Computed values

DFT-PBEsol gives the (10-10) CaY2Ag6 surface [P6/mmm] (d_slab = 7.0 Å) a work function of 3.9 eV.
DFT-PBEsol gives the (100) Co2PdSi2 surface [P4/mbm] (d_slab = 9.9 Å) a work function of 4.9 eV.
DFT-r2SCAN gives the (11-21) h-ScRuSi surface (top layer RuSi, then Sc) a work function of 4.2 eV.
DFT-r2SCAN gives the (110) Ca5Au3 surface [I4/mcm] (top layer a half-occupied layer of Au, then 2 Ca) a work function of 3.0 eV.
HSEsol predicts that the (010) CaMg3Zn surface [P21/m] (d_slab = 8.5 Å) has a work function of 3.4 eV.
DFT-r2SCAN gives the (010) YGe3 surface [Cmcm] (top layer 2 Ge, then 2 Ge) a work function of 4.7 eV.
DFT (LDA) gives the (10-10) CaMgPt2Al2 surface [P-3m1] (d_slab = 3.8 Å) a work function of 4.5 eV.
DFT-r2SCAN predicts that the (001) Y2AlGe3 surface [Pnma] (top layer Ge, then Ge and Y) has a work function of 4.0 eV.
DFT-r2SCAN predicts that the (011) surface of YbCoC2 [Amm2] (ending in half a plane of Yb over C) has a work function of 2.4 eV.
BEEF-vdW predicts that the (110) IrAu8 surface [I4/mmm] (d_slab = 6.1 Å) has a work function of 5.3 eV.
r²SCAN+rVV10 gives the (111) CsCl-type stannous telluride surface (top layer a half-occupied layer of Te, then Sn) a work function of 5.0 eV. In experiments on SnTe (Fm-3m), the work function is 5.1 eV (8e+20 carriers per cm³, p-type, from Al-Al2O3-SnTe junction, tunnelling).
DFT-r2SCAN predicts that the (001) HfCoGe surface [Pnma] (d_slab = 7.1 Å) has a work function of 3.8 eV.
DFT-HSE06 predicts that the (11-20) surface of HfTiNbN3 [P3m1] (9.3 Å film) has a work function of 2.9 eV.
r²SCAN+rVV10 gives the (010) surface of La5YP6 [C2/m] (ending in La2P2 over LaYP2) a work function of 3.3 eV.
DFT-r2SCAN gives the (001) In4GeS3 surface [I4/mmm] (top layer In2S2, then In2GeS) a work function of 4.2 eV.
r²SCAN+rVV10 gives the (001) SiTe3 surface [Pnma] (top layer 2 Te (out of SiTe3), then SiTe (out of SiTe3) and SiTe3) a work function of 4.7 eV.
TASK gives the (100) MgLaPdSi2 surface [I-4m2] (d_slab = 8.3 Å) a work function of 3.3 eV.
DFT-PBEsol gives the (110) NbMo8 surface [I4/mmm] (d_slab = 6.7 Å) a work function of 4.8 eV.
DFT-r2SCAN gives the (010) V2Se3 surface [P21/m] (d_slab = 11.4 Å) a work function of 5.0 eV.
DFT-HSE06 gives the (100) Ca2MgNi2 surface [Immm] (d_slab = 12.4 Å) a work function of 3.1 eV.
DFT-r2SCAN gives the (0001) MnNb4S8 surface [P63/mmc] (top layer a half-occupied layer of Mn, then 4 S) a work function of 4.5 eV.
r²SCAN+rVV10 gives the (103) AgIn5Te8 surface [P-42m] (top layer a half-occupied layer of AgIn, then 2 Te) a work function of 5.1 eV.
DFT-r2SCAN gives the (0001) V2AlB6 surface [P6/mmm] a work function of 4.9 eV.
DFT (LDA) predicts that the (110) surface of Li2ZnSi [F-43m] (4.2 Å film) has a work function of 3.3 eV.